| crystal | space group | case | theory | result |
|---|---|---|---|---|
| TaCsB2O6 | Pmn21, no. 31 | - | r²SCAN | max. polar LO freq. 1533 cm^-1 |
| Pt5TaTi4 | P4/mmm, no. 123 | - | r²SCAN | normalized volume derivative of the magnetic moment, (V/M)(dM/dV) 0.83; K 220 GPa |
| Y4MgPt | F-43m | - | r²SCAN | normalized volume derivative of the magnetic moment, (V/M)(dM/dV) 10.9; K 55.4 GPa |
| InNi4Nb | Cmcm, no. 63 | - | r²SCAN | absorption cross section per unit volume of a small sphere in water from 400 to 700 nm 8.9 μm²/μm³; absorption cross section per unit volume of a small sphere in water from 700 to 1350 nm 2.9 μm²/μm³ |
| SrCa2Au3 | Cmmm | - | r²SCAN | 450 nm reflectance 34 %; 550 nm reflectance 35 %; 633 nm reflectance 61 %; 650 nm reflectance 65 % |
| Y2CSe | R3m, no. 160 | T/K = 600 | r²SCAN | κph ∥ a 4.7 W/mK; lattice contribution to the b-axis thermal conductivity 4.7 W/mK; lattice thermal conductivity κl in the c direction 3.9 W/mK |
| Fe3Si4 | C2/m, no. 12 | (001) slab, 13.3 Å thick layer | PBEsol+DMFT | largest long-lived d-shell local moment in the paramagnetic state 1.080 μ_B; largest instantaneous d-shell magnetic moment 1.913 μ_B; m*/m_band 1.952 |
| GaNbO4 (gallium niobate) | F-43m, no. 216 | uniaxially strained by +1.5% along [110], zero transverse strain | LAK | theoretical Eg 5.13 eV |
| RbMnCl3 (rubidium manganese trichloride) | Pm-3m, no. 221 | (210) slab, half a layer of RbCl termination above MnCl2, from the bulk band edges | r²SCAN+U | surface ionization energy 7.16 eV |
| La8MgCo2 | C2/m | - | r²SCAN | density of states at the Fermi level 0.95 per eV per atom |
| CdMg2Te3 | Cc, no. 9 | Mg antisite on the Cd site, defect formation energy minimized over growth conditions | r²SCAN+rVV10 with HSE06 band edges | formation energy (charge +2, Fermi level at VBM) 0.87 eV; formation energy (charge 0, Fermi level at VBM) 0.00 eV |
| ZnAuPdNb | P4mm, no. 99 | - | r²SCAN | unscreened plasma frequency 5.48 eV; Fermi-surface rms average of vF 6.11 ×10⁵ m/s; ρ0λ product 10.6 ×10⁻¹⁶ Ω m²; plasma frequency along the direction where it is lowest 3.85 eV; largest principal value of ωp 6.13 eV; resistivity × MFP along the best axis 8.78 ×10⁻¹⁶ Ω m² |